Computed values

With r2SCAN, we obtain for orthorhombic Ra2Al2O5 (Ima2) a first-neighbor distance r(Al–O) of 1.78 Å and a first-neighbor distance r(Ra–O) of 2.73 Å. Calculations on orthorhombic SrSn3Sb4 (Pnma) with r2SCAN+rVV10 yield a first-neighbor distance r(Sn–Sb) of 2.80 Å, a minimum Sb–Sb interatomic distance of 2.93 Å and a first-neighbor distance r(Sr–Sb) of 3.36 Å. With r2SCAN, we obtain for tetragonal CrRu4Al3 (P4/mmm) a first-neighbor distance r(Ru–Al) of 2.55 Å and a first-neighbor distance r(Cr–Ru) of 2.57 Å. Calculations on trigonal Tl3BiNp2O9 (P-3m1) with r2SCAN+U yield a first-neighbor distance r(Np–O) of 2.02 Å, a first-neighbor distance r(Bi–O) of 2.34 Å and a first-neighbor distance r(Tl–O) of 3.04 Å. With r2SCAN, we obtain for PmYbS3 (Cmcm) a first-neighbor distance r(Yb–S) of 2.62 Å and a first-neighbor distance r(Pm–S) of 2.78 Å. With r2SCAN, we obtain for orthorhombic Cu7Ag (Cmmm) a minimum Cu–Cu interatomic distance of 2.49 Å and a minimum Ag–Ag interatomic distance of 2.62 Å. With r2SCAN+rVV10, we obtain for monoclinic EuGe2I6 (C2/m) a first-neighbor distance r(Ge–I) of 2.97 Å and a first-neighbor distance r(Eu–I) of 3.19 Å. With r2SCAN, we obtain for Sr8Pd5Au (I-4) a first-neighbor distance r(Sr–Pd) of 3.05 Å and a first-neighbor distance r(Sr–Au) of 3.13 Å. Calculations on Sr12Pd6Bi (Im-3) with r2SCAN yield a minimum Pd–Pd interatomic distance of 2.68 Å, a first-neighbor distance r(Sr–Pd) of 2.99 Å and a first-neighbor distance r(Sr–Bi) of 3.94 Å. Calculations on tetragonal Ca2AuSb (P4/mmm) with r2SCAN+rVV10 yield a first-neighbor distance r(Ca–Au) of 3.22 Å and a first-neighbor distance r(Ca–Sb) of 3.22 Å. With r2SCAN, we obtain for tetragonal EuCd11 (I4_1/amd) a minimum Cd–Cd interatomic distance of 2.88 Å and a first-neighbor distance r(Eu–Cd) of 3.63 Å. Calculations on orthorhombic YPd6In5 (Cmmm) with r2SCAN yield a first-neighbor distance r(Pd–In) of 2.78 Å and a first-neighbor distance r(Y–Pd) of 2.91 Å.